First-principles data

r²SCAN gives Mg4Te3Se (Amm2) a unit cell volume of 529.4 Å³ and a number of atoms in the cell of 16.

GGA-PBEsol gives Pb3HfTi2O9 (Cmmm) a unit cell volume of 381.0 Å³ and a number of formula units Z of 2.